| crystal | space group | functional | low-frequency dielectric constant |
|---|---|---|---|
| tetragonal B$_{3}$N$_{2}$P | I$\bar{4}$m2 | PBEsol | 9.8 |